Computed values

potassium sodium copper oxide (KNa<sub>2</sub>CuO<sub>2</sub>) (No. 107) was studied in r²SCAN, where its volume of the unit cell (12 atoms) equals 201.0 Å³ and its volume per atom equals 16.75 Å³.

MoWSe6 (P4mm) was studied in GGA-PBEsol, where its volume of the unit cell equals 263.8 Å³, its number of formula units Z equals 1 and its volume per atom equals 32.97 Å³.

intermetallic Zr<sub>2</sub>RhCu<sub>3</sub>Al<sub>2</sub> (No. 156) was studied in PET-OMat-S (machine-learned potential), where its volume of the unit cell (8 atoms) equals 127.0 Å³.

Within r²SCAN, zirconium titanium niobium nitride (Zr<sub>2</sub>TiNbN<sub>4</sub>) (No. 156) is found to have a volume of the unit cell of 88.51 Å³ and a number of atoms in the cell of 8.

Within LDA, monoclinic indium(II) selenide is found to have a volume of the unit cell (8 atoms) of 199.6 Å³.

Within GGA-PBE, LiSbS3 (R3c) is found to have a volume of the unit cell (hexagonal axes, Z = 6) of 621.9 Å³.

Ga4Te3Se (P3m1) was studied in rVV10, where its volume of the unit cell equals 241.9 Å³ and its number of formula units Z equals 1.

CaAgInSi2 (I-4m2) was studied in GGA-PBEsol, where its volume of the unit cell equals 203.7 Å³ and its number of atoms in the cell equals 10.

Within GGA-PBE, barium calcium selenide (BaCa<sub>3</sub>Se<sub>4</sub>) (No. 164) is found to have a volume of the unit cell of 459.5 Å³, a number of formula units Z of 2 and a volume per atom of 28.72 Å³.

Within r²SCAN+rVV10, GeMoSe3Te (Pm) is found to have a volume of the unit cell of 142.1 Å³, a number of formula units Z of 1 and a volume per atom of 23.69 Å³.

Within r²SCAN+rVV10, Ge7Si (P-43m) is found to have a volume of the unit cell of 177.8 Å³ and a number of formula units Z of 1.

Within HSE06, AgBO2 (I-42d) is found to have a volume of the unit cell (Z = 4) of 147.4 Å³.

Within r²SCAN, Pd2PtSn2 (Cmc21) is found to have a volume of the unit cell of 358.9 Å³, a number of atoms in the cell of 20 and a volume per atom of 17.94 Å³.

cesium potassium magnesium selenide (CsKMgSe<sub>2</sub>) (No. 115) was studied in GGA-PBEsol, where its volume of the unit cell equals 167.3 Å³, its number of atoms in the cell equals 5 and its volume per atom equals 33.46 Å³.

Within LC-ωPBE, CaZnOS (P3m1) is found to have a volume of the unit cell of 68.38 Å³ and a number of formula units Z of 1.

Within r²SCAN, intermetallic Rh<sub>2</sub>IrAl<sub>3</sub> (No. 123) is found to have a volume of the unit cell of 79.60 Å³ and a number of atoms in the cell of 6.

Within MACE-MPA-0 (machine-learned potential), Nb4NiAs (P4/mcc) is found to have a volume of the unit cell of 197.8 Å³, a number of atoms in the cell of 12 and a volume per atom of 16.48 Å³.

terbium selenide (Tb<sub>7</sub>Se<sub>8</sub>) (No. 225) was studied in r²SCAN, where its volume of the unit cell equals 1520 Å³ and its number of atoms in the cell equals 60.

Within GGA-PBEsol, intermetallic Zr<sub>4</sub>Pd<sub>4</sub>Li<sub>3</sub>Ag (No. 44) is found to have a volume of the unit cell (24 atoms) of 405.9 Å³ and a volume per atom of 16.91 Å³.

KPuO(AsO4) (C2/c) was studied in r²SCAN, where its volume of the unit cell equals 519.7 Å³ and its number of formula units Z equals 4.

intermetallic TbHgPb (No. 65) was studied in r²SCAN, where its volume of the unit cell (Z = 4) equals 316.2 Å³ and its volume per atom equals 26.35 Å³.

NaGeSbO5 (C2/c) was studied in r²SCAN, where its volume of the unit cell (32 atoms) equals 395.2 Å³.

thallium cadmium zinc fluoride (Tl<sub>2</sub>CdZnF<sub>6</sub>) (No. 225) was studied in PET-MAD-S 1.6 (machine-learned potential), where its volume of the unit cell equals 616.0 Å³, its number of formula units Z equals 4 and its volume per atom equals 15.40 Å³.

Within r²SCAN, intermetallic Ta<sub>5</sub>Nb (No. 164) is found to have a volume of the unit cell of 108.5 Å³ and a number of atoms in the cell of 6.

Within r²SCAN+SOC, hafnium zirconium tantalum silicide (HfZrTa<sub>2</sub>Si<sub>2</sub>) (No. 107) is found to have a volume of the unit cell of 214.9 Å³, a number of formula units Z of 2 and a volume per atom of 17.91 Å³.

In<sub>3</sub>AlGa<sub>2</sub>P<sub>3</sub>As<sub>3</sub> (No. 157) was studied in PET-OMAD-S (machine-learned potential), where its volume of the unit cell (24 atoms) equals 577.4 Å³ and its volume per atom equals 24.06 Å³.

intermetallic AuCuIn<sub>2</sub>Bi<sub>4</sub> (No. 156) was studied in PET-OMat-S (machine-learned potential), where its volume of the unit cell (Z = 1) equals 228.1 Å³ and its volume per atom equals 28.51 Å³.

Within r²SCAN+rVV10, ordered Sc<sub>0.8</sub>In<sub>0.2</sub>N (No. 71) is found to have a volume of the unit cell (20 atoms) of 231.2 Å³.

Within HSE06, Ti5NbC3N3 (P3m1) is found to have a volume of the unit cell (Z = 1) of 118.0 Å³.

Within vdW-DF3-opt2, Cd<sub>3</sub>Hg<sub>3</sub>S<sub>4</sub>Se<sub>2</sub> (No. 156) is found to have a volume of the unit cell of 321.3 Å³ and a number of formula units Z of 1.

LaB6 (Pm-3m) was studied in MS2, where its volume of the unit cell (Z = 1) equals 70.72 Å³ and its volume per atom equals 10.10 Å³.

Within r²SCAN, half-Heusler LiMgAs is found to have a volume of the unit cell (Z = 4) of 235.2 Å³.